DFT (PBEsol) gives BaCa$_{3}$Ag$_{4}$Sn$_{4}$ (C2, No. 5) a cell volume V of 602.5 Å³ and a number of formula units Z of 2.
r2SCAN meta-GGA predicts that KHCl$_{2}$ (C2/c, No. 15) has a volume of the conventional unit cell of 427.5 Å³, a number of atoms in the cell of 16 and a volume per atom of 26.72 Å³.
PET-OMat-S (machine-learned potential) gives Ti$_{6}$MoWCo$_{4}$ (I4/mmm, No. 139) a conventional cell volume of 339.2 Å³ and a number of atoms in the cell of 24.
r2SCAN meta-GGA gives KBH4 (R3m) a unit-cell volume (hexagonal axes) of 1248 Å³, a number of atoms in the cell of 90 and a volume per atom of 13.87 Å³.
DFT (PBE) gives Zr$_{6}$Fe$_{7}$Al$_{16}$ (Fm$\bar{3}$m, No. 225) a cell volume of 1777 Å³, a number of atoms in the cell of 116 and a volume per atom of 15.32 Å³.
PET-OMat-S (machine-learned potential) predicts that Mo$_{3}$Ge$_{2}$Si$_{4}$ (C2/m, No. 12) has a unit cell volume of 254.7 Å³ and a number of formula units Z of 2.
HSE06 hybrid DFT predicts that Ag$_{2}$Al$_{2}$SSe$_{3}$ (C2, No. 5) has a unit cell volume (16 atoms) of 381.4 Å³.
DFT (PBE) gives RuIr (P4/mmm, No. 123) a unit cell volume (Z = 1) of 28.17 Å³ and a volume per atom of 14.08 Å³.
DFT (PBEsol) predicts that CaAg2In (P63/mmc) has a cell volume of 175.8 Å³ and a number of formula units Z of 2.
SevenNet-l3i5 (machine-learned potential) predicts that Hf$_{4}$Ti$_{4}$C$_{5}$ (C2/m, No. 12) has a volume of the unit cell (Z = 2) of 364.2 Å³.
OFR2 predicts that Ca$_{2}$MgBiAs (Cmc2$_{1}$, No. 36) has a volume of the conventional unit cell (Z = 4) of 539.7 Å³.
HSEsol predicts that NbS2Cl2 (C2/m) has a cell volume of 461.8 Å³ and a number of atoms in the cell of 20.
PET-MAD-S 1.6 (machine-learned potential) gives HfSnO$_{4}$ (I$\bar{4}$m2, No. 119) a unit cell volume of 166.6 Å³, a number of atoms in the cell of 12 and a volume per atom of 13.89 Å³.
r2SCAN meta-GGA gives double perovskite Ca$_{2}$ScNbO$_{6}$ a volume of the conventional unit cell (20 atoms) of 243.8 Å³ and a volume per atom of 12.19 Å³.
r2SCAN meta-GGA gives TlGa3S4 (I422) a volume of the conventional unit cell of 363.1 Å³, a number of atoms in the cell of 16 and a volume per atom of 22.69 Å³.
DFT (PBEsol) gives Pb8S2Se3Te3 (Pm) a unit cell volume of 583.0 Å³ and a number of atoms in the cell of 16.
MACE-MPA-0 (machine-learned potential) gives Ag$_{3}$PO$_{4}$ (silver orthophosphate) (R3c, No. 161) a unit cell volume (hexagonal axes, Z = 6) of 697.3 Å³.
r²SCAN+rVV10 gives KNi4Se2 (Cmmm) a cell volume V (14 atoms) of 232.3 Å³.
DFT (PBE) gives ZnAl$_{2}$CGe (P3m1, No. 156) a volume of the conventional unit cell (Z = 1) of 85.13 Å³.
SCAN+rVV10 gives LaPdAs (F$\bar{4}$3m, No. 216) a conventional cell volume of 283.4 Å³ and a number of formula units Z of 4.
r2SCAN meta-GGA predicts that hcp Hf (P63/mmc) has a volume of the conventional unit cell (2 atoms) of 44.89 Å³.
vdW-DF-cx gives SrLaAu$_{2}$Sb$_{2}$ (P$\bar{3}$m1, No. 164) a unit-cell volume (6 atoms) of 163.3 Å³.
PET-OMat-S (machine-learned potential) gives Pd$_{6}$Ge$_{2}$S (P$\bar{6}$2m, No. 189) a conventional cell volume of 137.5 Å³, a number of atoms in the cell of 9 and a volume per atom of 15.27 Å³.
HSE06+D3 gives HfTiSnSe$_{6}$ (Cm, No. 8) a conventional cell volume (18 atoms) of 451.9 Å³.